Simulation summary

Formula & Symmetry & Theory & Result \\
\hline
Au$_{5}$CdAl$_{2}$ & #71 & DFT (r2SCAN) & unscreened free-carrier plasma energy ħω_p 6.86 eV; minimum unscreened plasma energy over polarizations 6.35 eV; LSPR quality factor −ε′/ε″ (λ = 633 nm) 1.4; percentage of solar radiation absorbed by an opaque slab 25 %; VLT (10 nm film) 30 %; spectral width of the indefinite-permittivity range 0.00 eV \\
Sc$_{4}$AgInAl$_{2}$ & #166 & DFT (r2SCAN) & unscreened free-carrier plasma energy ħω_p 2.88 eV; lowest plasmon frequency 13.04 eV; LSPR quality factor −ε′/ε″ (λ = 633 nm) 0.04; percentage of solar radiation absorbed by an opaque slab 47 %; VLT (10 nm film) 26 %; spectral width of the indefinite-permittivity range 0.00 eV \\
Ta6Mo5Pt & Immm & DFT (r2SCAN) & unscreened free-carrier plasma energy ħω_p 4.54 eV; minimum unscreened plasma energy over polarizations 4.31 eV; lowest plasmon frequency 15.04 eV; LSPR quality factor −ε′/ε″ (λ = 633 nm) 0.06; percentage of solar radiation absorbed by an opaque slab 37 %; VLT (10 nm film) 16 % \\
Rb$_{2}$TlSb$_{2}$ & #12 & r2SCAN+rVV10 & unscreened free-carrier plasma energy ħω_p 1.95 eV; minimum unscreened plasma energy over polarizations 1.34 eV; lowest plasmon frequency 10.41 eV; percentage of solar radiation absorbed by an opaque slab 67 %; VLT (10 nm film) 49 %; spectral width of the indefinite-permittivity range 0.00 eV \\
Ta3SiC2 & P63/mmc & DFT (r2SCAN) & unscreened free-carrier plasma energy ħω_p 4.97 eV; minimum unscreened plasma energy over polarizations 4.67 eV; lowest plasmon frequency 22.55 eV; LSPR quality factor −ε′/ε″ (λ = 633 nm) 0.17; percentage of solar radiation absorbed by an opaque slab 36 %; VLT (10 nm film) 22 % \\
BaMgPdGe$_{2}$ & #119 & DFT (r2SCAN) & unscreened free-carrier plasma energy ħω_p 4.29 eV; minimum unscreened plasma energy over polarizations 4.22 eV; lowest plasmon frequency 12.26 eV; percentage of solar radiation absorbed by an opaque slab 50 %; VLT (10 nm film) 32 %; spectral width of the indefinite-permittivity range 0.00 eV \\
NbIr$_{3}$Al$_{2}$ & #123 & DFT (r2SCAN) & unscreened free-carrier plasma energy ħω_p 6.20 eV; minimum unscreened plasma energy over polarizations 6.11 eV; percentage of solar radiation absorbed by an opaque slab 45 %; VLT (10 nm film) 21 %; spectral width of the indefinite-permittivity range 0.00 eV; average interband dielectric loss factor ε″ over the 800–2500 nm band 8.2 \\
Mg$_{2}$Pt$_{4}$Si$_{3}$ & #64 & DFT (r2SCAN) & unscreened free-carrier plasma energy ħω_p 4.75 eV; minimum unscreened plasma energy over polarizations 4.18 eV; lowest plasmon frequency 19.85 eV; LSPR quality factor −ε′/ε″ (λ = 633 nm) 0.43; percentage of solar radiation absorbed by an opaque slab 37 %; VLT (10 nm film) 34 % \\